- La2PN [R-3m, rhombohedral]: HSEsol unit cell volume (hexagonal axes, 12 atoms) 265.9 Å³
- ZrFe6Sn6 [P6/mmm, hexagonal]: DFT (r2SCAN) conventional cell volume (Z = 1) 222.4 Å³
- HfZrO4 [Cmmm, orthorhombic]: DFT-PBEsol unit cell volume (12 atoms) 150.4 Å³
- ScPt2Ga [P63/mmc, hexagonal]: hybrid DFT (HSE06) unit-cell volume 136.7 Å³, number of formula units Z 2
- ScHfW4 [F-43m, cubic]: DFT (LDA) unit cell volume 420.1 Å³, number of formula units Z 4
- BaCaMg4P4 [Cmme, orthorhombic]: DFT (r2SCAN) volume of the conventional unit cell 914.0 Å³, number of formula units Z 4, volume per atom 22.85 Å³
- InS [C2/m, monoclinic]: PET-OMat-S+D3(BJ) (machine-learned potential) conventional cell volume (8 atoms) 179.6 Å³
- LaCoSn6 [P4/mmm, tetragonal]: hybrid DFT (HSE06) cell volume V (Z = 1) 208.8 Å³
- gamma-Ni: DFT (LDA) unit cell volume 40.14 Å³, number of atoms in the cell 4
- monoclinic HfO2 [P21/c, monoclinic]: DFT (LDA) unit cell volume (Z = 4) 132.3 Å³, volume per atom 11.03 Å³
- AgZn3ScSe5 [P3m1, trigonal]: r²SCAN+rVV10 cell volume (10 atoms) 228.7 Å³
- HfZrTiTe4Se2 [Cm, monoclinic]: rev-vdW-DF2 cell volume 491.5 Å³, number of formula units Z 2, volume per atom 27.31 Å³